rhombohedral GaV2B (R3m, rhombohedral); r2SCAN; V/N: 12.4 Å^3/atom
Cs3(B12H12)Br (R-3m); r2SCAN; electronic part of the relative permittivity (εel): 2.86; ionic dielectric constant: 2.53; RI: 1.69; birefringence Δn: 0.003; sub-gap reflectivity R: 0.066; electronic polarizability: 34.5 Å³ per formula unit
a-Si0.63Y0.24La0.13O0.946N0.58; HSE06 (remark: a learned potential made the glass); calculated band gap (tail states included): 4.227 eV
tetragonal InAu3Ni (I4mm, tetragonal), under 5 GPa pressure; PBEsol+DMFT; max. long-lived d moment (PM state): 0.292 μB; highest instantaneous on-site magnetic moment of the d electrons: 0.998 μB; m*/m_band: 1.683
tetragonal Zn3Pb2SeTe4 (I4mm, tetragonal); r2SCAN; lattice constant a: 4.352 Å; unit-cell edge length c: 29.78 Å; ρ_calc: 7.066 g/cc; ⟨dNN⟩: 2.756 Å
trigonal Ga2Cu2ScCa (P-3m1, trigonal); r2SCAN; modulus of rigidity: 47.4 GPa; E-modulus: 116 GPa; Poisson's ratio: 0.23; ρ_calc: 5.26 g/cc; inverse volume compressibility: 68.1 GPa; A^U: 0.80
Ca2Au17 (R-3m), (10-10) surface; r2SCAN; surface energy γ: 0.85 J m-2
tetragonal CrSr2O3Cl (P4/nmm, tetragonal); HSE06; maximum absolute local magnetic moment on Cr (atomic-sphere integration): 2.32 μB